Simulation summary

[r2SCAN meta-GGA] Zr3ZnN in Pm-3m: C11 = 276 GPa, C12 = 86.6 GPa, C44 = 65.8 GPa
[r2SCAN meta-GGA] YMg2Rh in Cmcm: unscreened plasma frequency = 3.92 eV, √⟨v_F²⟩ = 4.69 ×10⁵ m/s, ρ·λ = 15.8 ×10⁻¹⁶ Ω m², lowest Drude plasma frequency = 3.51 eV, ħω_p (max) = 4.13 eV, product of resistivity and electron mean free path along the most favourable axis = 14.2 ×10⁻¹⁶ Ω m²
[r2SCAN meta-GGA] La2MoN4 in No. 14: formation energy = -1.37 eV atom⁻¹
[HLE17] 2H-tungsten ditelluride, -1.5% [11-20] uniaxial strain: median optical transition energy E_med = 3.264 eV
[r2SCAN+rVV10] Pb3SnTe4 in No. 25: ρ_calc = 7.70 g/cm³, energy relative to competing phases = 4 meV per atom, energy of cohesion = 3.28 eV atom⁻¹
[r2SCAN with HSE06 band edges] Al2GeSe in No. 122, Se self-interstitial (Se_i) (remark: further charges may be stable): E_ZPL (hole capture, initial charge -2) = 1.46 eV, reorganisation energy λ for hole capture by a centre of charge -2 = 0.37 eV, vertical emission energy for radiative hole capture by the -2 state = 1.09 eV, photoluminescence linewidth at 300 K for recombination of a valence-band hole with the defect in charge state -2 = 0.34 eV
[r2SCAN meta-GGA] Zr5Ru4Pd in P4/mmm: formation energy = -0.68 eV atom⁻¹
[r2SCAN meta-GGA] Pd4AuSb in C2/m: DOS(E_F) = 0.45 per eV per atom
[r2SCAN meta-GGA] SrPd3B in I4mm: R at λ = 450 nm = 50 %, R at λ = 550 nm = 53 %, R at λ = 633 nm = 50 %, R at λ = 650 nm = 50 %
[r2SCAN meta-GGA] Rb2Cd2(SO4)3 in No. 198: electron effective mass = 0.53 m_0
[r2SCAN meta-GGA] LaPtGa6(112) in No. 123: O adsorption energy (r2SCAN) = -0.97 eV
[r2SCAN meta-GGA] InPS4 in No. 82, calculated at 600 K: lattice contribution to the thermal conductivity along a within one grain of size 100 nm = 1.2 W/m·K, lattice contribution to the thermal conductivity along b within one grain of size 100 nm = 1.2 W/m·K, intragranular κ_lat along the c axis (grain size 100 nm) = 1.5 W/m·K